When C8H4N2 [P2_1/c] (at 1.5 GPa) is calculated with HSE06+D3, the distance from H to its farthest first-shell neighbor is 1.080 Å and the relative volume change is -9.597 %.